Simulation summary

At the r²SCAN level, As3 C3 Hf2 Nb4 in C2/c, #15 shows a cell volume of 709.4 Å³ and a number of atoms in the cell of 48.
According to LDA, Al1 Ga2 N1 Sb2 in P3m1, #156 has a conventional cell volume (Z = 1) of 133.2 Å³.
At the PET-OMat-S (machine-learned potential) level, Au2 Cu1 Pb1 Se4 in I-42m, #121 shows a unit cell volume (Z = 2) of 426.9 Å³.
At the PET-MAD-S 1.6 (machine-learned potential) level, Cl1 Cs5 F4 in C2/m, #12 shows a cell volume V (Z = 2) of 597.8 Å³.
According to r²SCAN+rVV10, C10H23NOZn in P-1, #2 has a unit cell volume (Z = 2) of 570.2 Å³.
According to rigid-ion Morse (force field), Ca1 Ge1 O7 Si1 Ti1 in P1, #1 has a unit cell volume (Z = 1) of 133.3 Å³ and a volume per atom of 12.12 Å³.
According to r²SCAN, Pd1 S4 V2 in P-1, #2 has a unit cell volume (7 atoms) of 121.2 Å³.
According to PET-MAD-S 1.6 (machine-learned potential), F1 Ta1 V1 in Cm, #8 (remark: doubtful: it relaxed to a cell whose proportions differ from the given one's by over 8%) has a unit cell volume (Z = 2) of 81.24 Å³.